Computed values

compound & space group & case & theory & remark & result & measured \\
\hline
intermetallic RuOs$_3$Al$_4$ & #229 & - & PET-OMAD-S (machine-learned potential) & - & average volume per atom 13 Å3/atom & - \\
cadmium iodide CdI$_2$ & #62 & - & r²SCAN+rVV10 & - & density 5.64 g/cm^3; cohesive energy 2.09 eV atom⁻¹ & CdI2 (phase not stated): density 5.64 g/cm³, cohesive energy 1.82 eV per atom (heats of formation) \\
hafnium zirconium oxide HfZrO$_4$ & #12 & (100) slab, d$_{slab}$ = 11.8 Å & DFT (PBEsol) & doubtful: the cell's symmetry or starting geometry may have kept it from a lower structure & calculated min. direct gap 3.573 eV & - \\
B$_2$S$_2$Te & #109 & -3.6% uniaxial deformation along [110] & hybrid DFT (HSE06) & - & calculated band gap 2.5 eV & - \\